Calculated properties

compound; space group; method; remark; density of states within about 0.2 eV of the Fermi level [states/eV per atom]; mean Fermi velocity [10⁵ m/s]; spin polarisation near the Fermi level [%]; largest spin moment on one atom [μB]
TaFeIr2; I-4m2; optB88-vdW; not the ground state; 1.067; 2.544; 3.82; 2.290